First-principles data

Q: What does r2SCAN give for IrMnS3 in R-3?
A: The net magnetic moment is 0.80 μB/atom.

Q: What does Boltzmann equation in r²SCAN give for BeZn3S4 in I-42m (temperature: 300, grain: 20)?
A: The mean lattice thermal conductivity at 300 K by the Boltzmann equation in r2SCAN is 18.91 W/(m K), the lattice thermal conductivity in its worst direction at 300 K by the Boltzmann equation in r2SCAN is 18.54 W/(m K), the ratio of the best direction's lattice thermal conductivity to the worst's at 300 K by the Boltzmann equation in r2SCAN is 1.06, the mean width of the phonons, as a share of their frequency, at 300 K by the Boltzmann equation in r2SCAN is 0.74 %, the share of the lattice thermal conductivity that is tunnelling between modes at 300 K by the Boltzmann equation in r2SCAN is 0.54 % and the mean lattice thermal conductivity in r2SCAN at 300 K in grains of 20 nm is 2.91 W/(m K).

Task: estimate the LAK result for IrBaO3 in Pm-3m (remark: in its own antiferromagnetic order).
Answer: net magnetic moment 0.00 μB/atom
Experimentally, IrBaO3 (9R, C2/m) has a saturation moment per atom of 0.006 μB (single crystal, weak ferromagnetism, approximate, below Tc).

Task: estimate the r²SCAN+D3(BJ) result for ordered PtS0.75Se1.25 in P3m1 ((0001) in-plane biaxial strain of +3%).
Answer: lowest optical phonon at the zone centre (negative if imaginary) 27.63 cm⁻¹

Task: estimate the r2SCAN result for half-Heusler PtScSb.
Answer: density 9.38 g/cm³, energy above competing phases -265 meV/atom and cohesive energy 5.39 eV/atom

Task: estimate the r2SCAN result for the Ir2CaP2 (10-10) surface in P3221 (half a plane of P termination above P and Ir, from the bulk band edges).
Answer: surface ionization energy 5.00 eV

Task: estimate the vdW-DF2 result for SnY4SbS2 in P2/m.
Answer: density of states within about 0.4 eV of the Fermi level 0.364 states/eV per atom

Task: estimate the r2SCAN result for Sn4AgMg3Sr2 in P-4m2.
Answer: unscreened plasma energy of free electrons 4.00 eV, least unscreened plasma energy over polarisations 1.49 eV, lowest plasmon 11.66 eV, sunlight absorbed by an opaque piece 43 %, daylight through a 10 nm film 26 % and width of hyperbolic range 0.82 eV

Q: What does r2SCAN give for the (01-12) surface of Sr3MgPtO6 in R-3c (ending in half a plane of SrMg over O, from the bulk band edges)?
A: The surface ionization energy is 2.62 eV.

Q: What does HSE06 give for magnesium in an interstitial position in amorphous silicon-oxygen (33.3 at.% Si and 66.7 at.% O) (averaged over sites) (remark: this method missed its lab check; a learned potential made the glass; HSE06 spreads holes too much in silica)?
A: The vertical level above valence band (charge 0 to +1) is 2.99 eV and the vertical level below conduction band (charge 0 to +1) is 4.52 eV.

Q: What does PBEsol give for PtRh2ScB in P4/mmm (cell parameters taken from ScRh2NiB)?
A: The lowest optical phonon at the zone centre (negative if imaginary) is -44.68 cm⁻¹.

Task: estimate the r2SCAN result for CaNi2Ga2 in I4/mmm.
Answer: volume 16.6 Å³/atom

Task: estimate the r²SCAN+rVV10 result for Ta2OTe4Br10 in P-1.
Answer: electrons per atom (filled shells, Te 5p) 3.6, band centre from the valence band top (filled shells, Te 5p) -2.32 eV, electrons per atom (filled shells, Br 4p) 5.3 and band centre from the valence band top (filled shells, Br 4p) -1.83 eV

Q: What does r²SCAN+rVV10 give for K2VSeS2 in P-1?
A: The mean electron effective mass is 2.40 m_e.

Task: estimate the HSE06 result for Li2SiO3 in Cmc21.
Answer: calculated least direct gap 7.50 eV

Q: What does r²SCAN+rVV10 give for a-Hf-Zr-O-N (cation ratio Hf:Zr = 80:20, N/(N+O) = 0.5) (remark: a learned potential made the glass)?
A: The harmonic heat capacity (100 K) is 0.116 J/(g K), the harmonic heat capacity (150 K) is 0.168 J/(g K), the harmonic heat capacity (200 K) is 0.210 J/(g K), the harmonic heat capacity (250 K) is 0.242 J/(g K), the harmonic heat capacity (300 K) is 0.265 J/(g K) and the harmonic heat capacity (400 K) is 0.295 J/(g K).